{"compound": "MnZn", "space_group": "P4/nmm", "method": "r2SCAN", "average net Bader charge per Mn atom [e]": 0.23, "average net Bader charge per Zn atom [e]": -0.23}
{"compound": "RuCuZn", "space_group": "P4/nmm", "system": "using the RuCuAl cell parameters", "method": "r2SCAN", "density of states within about 0.2 eV of the Fermi energy [states/eV per atom]": 0.269}
{"compound": "C₆Br₆", "space_group": "P2₁/c", "system": "+0.75% equibiaxial strain in (100)", "method": "r²SCAN50", "theoretical minimum vertical band gap [eV]": 6.332}
{"compound": "CuInSeS", "space_group": "I212121", "system": "at 300 K", "method": "r2SCAN", "a-axis lattice thermal conductivity of a single 100 nm grain [W m-1 K-1]": 2.6, "κL ∥ b (within one 100 nm grain) [W m-1 K-1]": 2.5, "κL ∥ c (within one 100 nm grain) [W m-1 K-1]": 2.5}
{"compound": "ZrFeSn₂", "space_group": "Cmcm", "method": "r2SCAN", "ρ [g/cm³]": 8.11, "ΔE vs. competing phases [meV per atom]": 228, "cohesive energy (E_coh) [eV per atom]": 4.32, "total density of states (TDOS) at EF [per eV per atom]": 0.40}
{"compound": "SiGeO4", "space_group": "P1", "method": "rigid-ion Morse (force field)", "remark": "doubtful", "lowest ω_opt(Γ) (< 0 if imaginary) [cm-1]": 38.99}
{"compound": "SrGa2Se4", "space_group": "Cccm", "system": "electrons", "method": "HSE06 + spin-orbit coupling", "maximum power factor per unit relaxation time (PF/τ) at room temperature [×10¹⁰ W/(m K² s)]": 4.4, "maximum power factor per unit relaxation time (PF/τ) at 600 K [×10¹⁰ W/(m K² s)]": 14, "maximum power factor per unit relaxation time (PF/τ) at 900 K [×10¹⁰ W/(m K² s)]": 24}
{"compound": "Ca₂Pd₄As₃P", "space_group": "P4̄m2", "method": "r2SCAN", "ρλ along the worst axis [×10⁻¹⁶ Ω m²]": 30.4}
{"compound": "caesium dinitramide (CsN₃O₄)", "space_group": "Pca2₁", "system": "(110)-oriented surface, NO termination above O, a half-occupied layer of N₄O₂ and Cs", "method": "r2SCAN", "occupied surface-state level above the bulk VBM [eV]": 0.46, "tensile surface stress τ averaged over in-plane directions [N/m]": 0.0}
{"compound": "MgAs₂Se₄", "space_group": "R3̄m", "method": "r²SCAN+rVV10", "formation energy relative to the convex hull [meV per atom]": 52, "cohesive energy (E_coh) [eV per atom]": 3.14, "ρ [g/cm³]": 5.15}
{"compound": "MgCd₂S₃", "space_group": "I4̄m2", "method": "r2SCAN", "lowest ω_opt(Γ) (< 0 if imaginary) [cm-1]": 52.20, "κl,avg (300 K) [W m-1 K-1]": 9.806, "lattice thermal conductivity κ⊥ (normal to c) at room temperature [W m-1 K-1]": 10.85, "average κL at room temperature (isotopically pure) [W m-1 K-1]": 10.11}
{"compound": "Ti₂RuPt₅", "space_group": "Pbam", "method": "r2SCAN", "D(EF) [per eV per atom]": 0.56}
{"compound": "Ir₂CdAl", "space_group": "P4/mmm", "method": "HSE06", "V/N [A^3/atom]": 14.9}
{"compound": "Ta3Nb2W", "space_group": "P21/m", "method": "r2SCAN", "Fermi-level density of states g(EF) in the presence of SOC [per eV per atom]": 1.15, "cohesion energy calculated with SO coupling [eV per atom]": 7.16}
{"compound": "RbK₂IrO₂", "space_group": "Pnnm", "method": "r2SCAN", "formation energy relative to the convex hull [meV per atom]": 49, "cohesive energy (E_coh) [eV per atom]": 3.58, "ρ [g/cm³]": 4.58, "formation enthalpy with spin-orbit coupling [eV per atom]": -1.031}
{"compound": "SmPtGe₂", "space_group": "Immm", "method": "r2SCAN", "V/N [A^3/atom]": 19.8}
{"compound": "Sn₃Ge", "space_group": "P4̄m2", "method": "PBEsol + spin-orbit coupling", "critical temperature Tc (Coulomb pseudopotential μ* = 0.10) [K]": 0.00, "critical temperature Tc (Coulomb pseudopotential μ* = 0.16) [K]": 0.00}
{"compound": "CsCeGeS₄", "space_group": "P2₁/m", "method": "r²SCAN+rVV10 shifted to the HSE06 gap", "index of refraction at 589 nm for light polarized 32° from the c-axis": 2.04, "n (E ∥ b, λ = 589 nm)": 2.07, "principal refractive index at 589 nm (13° from a)": 2.11}
{"compound": "Sr₂NpTiO₆", "space_group": "C2/m", "method": "r²SCAN+U", "formation energy relative to the convex hull [meV per atom]": 54, "ρ [g/cm³]": 6.62}
{"compound": "Pr₆N₃S₄Br", "space_group": "Pnma", "system": "(103)-oriented surface, Br (out of SBr) termination above PrS, PrBr, S, S (out of SBr) and S, from the bulk band edges", "method": "HSE06", "remark": "4f levels left out", "surface electron affinity [eV]": 3.39}
{"compound": "Zr₂ZnN", "space_group": "R3̄m", "method": "r2SCAN", "real part ε1 of the complex permittivity for 633 nm light": 0.30, "imaginary part of the relative permittivity at 633 nm": 25}
{"compound": "Ga₂TeSeS", "space_group": "Cc", "system": "temperature: 600 K", "method": "r²SCAN+rVV10", "force from third-order IFCs as % of that from second-order IFCs at classical thermal displacements": 25, "four-phonon percentage of the total scattering rate of heat-carrying phonons": 21, "percentage of κ_lat carried by phonon coherences": 6}
{"compound": "Na2Cl3F6", "space_group": "C2/c", "method": "HSE06", "theoretical energy gap [eV]": 0.35}
{"compound": "Hf6CuSb2", "space_group": "P-62m", "system": "121Sb Mössbauer spectrum", "method": "r2SCAN", "Sb isomer shift relative to InSb [mm/s]": 2.41, "Sb quadrupole coupling constant [mm/s]": -0.38, "Vzz(Sb) [×10²¹ V/m²]": 0.87, "quadrupole asymmetry parameter for antimony": 0.00}